r2SCAN+SOC predicts that MgZrPdZn (F-43m) has a cell volume V of 276.7 Å³ and a number of formula units Z of 4.
PBEsol predicts that Cu2 P4 Si1 Sn1 (I-4) has a unit-cell volume of 305.0 Å³, a number of formula units Z of 2 and a volume per atom of 19.06 Å³.
HSE06 predicts that As1 Br5 Cl1 Mg1 Rb1 (P1) has a volume of the conventional unit cell (9 atoms) of 312.8 Å³.
r2SCAN gives ilmenite-type MgSnO3 (R-3) a cell volume V (hexagonal axes) of 338.7 Å³ and a number of atoms in the cell of 30.
LDA predicts that Cu2NbAs2 (copper niobium arsenide) (P-3m1) has a cell volume V (5 atoms) of 77.68 Å³ and a volume per atom of 15.54 Å³.
rVV10 gives Nb4Se5STe2 (P1) a cell volume V of 288.1 Å³ and a number of formula units Z of 1.
r2SCAN predicts that InB2AlP4 (Amm2) has a volume of the unit cell of 539.3 Å³ and a number of formula units Z of 4.
r2SCAN gives Tb2RuGe2 (C2/m) a cell volume V of 414.6 Å³, a number of atoms in the cell of 20 and a volume per atom of 20.73 Å³.
r2SCAN gives As3 Se1 Y4 (Pm-3m) a unit-cell volume (Z = 1) of 195.4 Å³ and a volume per atom of 24.42 Å³.
HSE06 predicts that RbZn2I5 (C2) has a cell volume V (Z = 2) of 709.3 Å³.
PET-OMAD-S (machine-learned potential) predicts that Au1 C1 N1 S1 (R3m) has a unit cell volume (hexagonal axes, Z = 3) of 249.0 Å³.
r2SCAN+U gives Fe5 K3 O24 P6 (C2/c) a unit cell volume of 2166 Å³ and a number of atoms in the cell of 152.
PBE predicts that Pb1 S1 Se1 Zn1 (Pmm2) has a conventional cell volume of 117.4 Å³ and a number of formula units Z of 1.
PBEsol gives the Ti-Ga compound TiGa (Amm2) a cell volume V (Z = 6) of 183.0 Å³.
PBE gives tetragonal Mn2Sb (P4/nmm) a unit cell volume (Z = 2) of 99.12 Å³.
r2SCAN+D3(BJ) predicts that InAl2Se3 (indium aluminum selenide) (C2/m) has a unit cell volume of 639.8 Å³, a number of atoms in the cell of 24 and a volume per atom of 26.66 Å³.